Cs₂Ag₂TiS₄ in P4₂/mcm, tetragonal was studied in r2SCAN+rVV10, where its conventional cell volume equals 490.3 Å³, its number of atoms in the cell equals 18 and its volume per atom equals 27.24 Å³.
Within PBEsol, GeTl₂Se₂O₈ in R3̄m, rhombohedral is found to have a cell volume (hexagonal axes) of 604.0 Å³ and a number of atoms in the cell of 39.
Within rigid-ion Morse (force field), SiO₂ in I4̄, tetragonal (remark: doubtful) is found to have a conventional cell volume of 383.7 Å³ and a number of formula units Z of 8.
rutile SnO₂ was studied in PBEsol, where its unit cell volume equals 73.06 Å³, its number of atoms in the cell equals 6 and its volume per atom equals 12.18 Å³.
SrPdH₃ in Pm3̄m, cubic was studied in r2SCAN, where its unit cell volume equals 55.95 Å³ and its number of formula units Z equals 1.
CuGaTeSe in Cc, monoclinic was studied in PET-OMAD-S (machine-learned potential), where its unit cell volume (16 atoms) equals 385.0 Å³.
GaAl3 in Cmmm was studied in PBEsol, where its conventional cell volume equals 131.0 Å³ and its number of atoms in the cell equals 8.
Within r2SCAN, Hf3Cu10Al3 in Pm-3m is found to have a cell volume V (Z = 1) of 223.4 Å³.